Computed values

According to r²SCAN, pseudobrookite magnesium dititanate has a K0 of 178 GPa. In the lab, MgTi2O5 (Cmcm) shows a bulk modulus of 165 GPa (karrooite (pseudobrookite type), ordered cations, K' fixed at 4, high-pressure X-ray diffraction). According to r²SCAN, Pb1 Pd1 Y1 in P-62m has a K0 of 92 GPa. At the r2SCAN+rVV10 level, C24H24N2O8 in P-1 shows a K0 of 11 GPa. At the r²SCAN level, Fe3 Mn3 Si2 Zr4 in P-6m2 shows a K0 of 116 GPa. At the r²SCAN level, Y5ScP6 in C2/m shows a K0 of 91 GPa. At the r²SCAN level, Ag2 F8 Ga1 Sr1 in P2/m shows a K0 of 44 GPa. At the PBEsol level, Cu1 Ru1 Sn1 in P4/nmm shows a K0 of 165 GPa. At the r²SCAN level, ordered Sr0.5Ca0.5Si2 in P-3m1 shows a K0 of 62 GPa. At the HSE06 level, Ca1 Pd1 Si1 in P4/nmm shows a K0 of 66 GPa. According to r²SCAN, Ni5 V1 Zn4 in P4/mmm has a K0 of 180 GPa. According to r2SCAN+rVV10, Nb2PdTe6 in C2/m has a K0 of 33 GPa. According to r²SCAN, Au4 Ba3 Ca2 Zn2 in P-3m1 has a K0 of 36 GPa. At the r2SCAN+rVV10 level, Ag1 Ga1 S4 Sn1 in I-4 shows a K0 of 38 GPa. At the r²SCAN level, Al1 Pt6 Sn1 in P4/mmm shows a K0 of 233 GPa. At the r²SCAN level, Hf3 In3 Ir2 in P-62m shows a K0 of 144 GPa. According to r2SCAN+rVV10, B2 F6 Po1 in P31 has a K0 of 8 GPa.